r2SCAN+rVV10 predicts that ZrBrCl (space group No. 11) has a density of 4.63 g/cm³ and a cohesive energy of 4.67 eV per atom.
r²SCAN predicts that Zn4SbPI2 (space group No. 82) has a density of 4.89 g/cm³, a ΔE vs. competing phases of 17 meV/atom and a cohesive energy of 2.15 eV per atom.
r2SCAN+D4 predicts that IrSeI (space group F-43m) has a density of 8.21 g/cm³ and a ΔE vs. competing phases of 43 meV/atom.
r²SCAN gives Ti2GeN4 (space group No. 227) a density of 5.08 g/cm³, a cohesive energy of 5.75 eV per atom and an electronic DOS g(EF) of 0.06 per eV per atom.
r²SCAN predicts that Y2Ni2C (space group No. 194) has a density of 6.02 g/cm³, a cohesive energy of 5.34 eV per atom and an electronic DOS g(EF) of 0.05 per eV per atom.
HSE predicts that K3Lu5O9 (space group No. 162) has a density of 7.24 g/cm³ and a ΔE vs. competing phases of 69 meV/atom.
r2SCAN+U predicts that Cr2Ti3Nb2O13 (space group No. 10) has a density of 4.49 g/cm³.
r²SCAN gives La3Re2N7 (space group No. 139) a density of 9.25 g/cm³, a ΔE vs. competing phases of 10 meV/atom, a cohesive energy of 6.11 eV per atom and an electronic DOS g(EF) of 0.16 per eV per atom.
HSE gives YPtP (space group No. 194) a density of 9.26 g/cm³ and a ΔE vs. competing phases of 12 meV/atom.
r²SCAN predicts that Rb2NiP2 (space group I4/m) has a density of 2.71 g/cm³, a ΔE vs. competing phases of 117 meV/atom and a cohesive energy of 3.03 eV per atom.
r²SCAN gives NaSnS2 (space group No. 166) a density of 3.87 g/cm³, a ΔE vs. competing phases of 89 meV/atom and an electronic DOS g(EF) of 0.58 per eV per atom.
r²SCAN gives YTh3C4 (space group No. 221) a density of 9.39 g/cm³, a ΔE vs. competing phases of 57 meV/atom, a cohesive energy of 6.92 eV per atom and an electronic DOS g(EF) of 0.52 per eV per atom.
r2SCAN+rVV10 predicts that SrGeBr4 (space group No. 10) has a density of 4.05 g/cm³, a ΔE vs. competing phases of 56 meV/atom and a cohesive energy of 3.43 eV per atom.
GGA-PBEsol gives Lu3ScSb2 (space group No. 115) a density of 9.20 g/cm³ and an electronic DOS g(EF) of 0.78 per eV per atom.
r2SCAN+rVV10 gives Li2ScIn (space group Fm-3m) a density of 4.05 g/cm³, a ΔE vs. competing phases of 18 meV/atom, a cohesive energy of 2.84 eV per atom and an electronic DOS g(EF) of 0.24 per eV per atom.
GGA-PBE predicts that LiNiN (space group No. 187) has a density of 3.38 g/cm³, a ΔE vs. competing phases of 212 meV/atom, a cohesive energy of 3.94 eV per atom and an electronic DOS g(EF) of 0.50 per eV per atom.
GGA-PBE predicts that GdMoO4Cl (space group C2/m) has a density of 4.58 g/cm³, a ΔE vs. competing phases of -14 meV/atom and a cohesive energy of 5.94 eV per atom.
r²SCAN predicts that CsLaHg2Cd2 (space group P63/mmc) has a density of 7.31 g/cm³, a ΔE vs. competing phases of 29 meV/atom, a cohesive energy of 1.63 eV per atom and an electronic DOS g(EF) of 0.74 per eV per atom.
r²SCAN gives ordered K0.5Na0.5SnBr3 (space group No. 146) a density of 3.50 g/cm³ and a cohesive energy of 2.89 eV per atom.
r²SCAN gives Li2MgIrSi (space group R3m) a density of 6.05 g/cm³, a ΔE vs. competing phases of 11 meV/atom, a cohesive energy of 3.82 eV per atom and an electronic DOS g(EF) of 0.15 per eV per atom.
r²SCAN predicts that TiV2O5 (space group No. 15) has a density of 4.59 g/cm³, a ΔE vs. competing phases of 16 meV/atom and a cohesive energy of 6.42 eV per atom. When TiV2O5 (C2/c) is measured, the density is 4.536 g/cm³ (berdesinskiite, from X-ray cell).
r2SCAN+rVV10 gives Rb3NbS4 (space group No. 217) a density of 3.14 g/cm³, a ΔE vs. competing phases of 53 meV/atom and a cohesive energy of 4.11 eV per atom.
r²SCAN predicts that CrMn2As2 (space group C2/m) has a density of 5.64 g/cm³, a cohesive energy of 3.46 eV per atom and an electronic DOS g(EF) of 0.10 per eV per atom.
r2SCAN+rVV10 predicts that CdSb7As (space group No. 8) has a density of 6.59 g/cm³, a ΔE vs. competing phases of 30 meV/atom, a cohesive energy of 2.66 eV per atom and an electronic DOS g(EF) of 0.06 per eV per atom.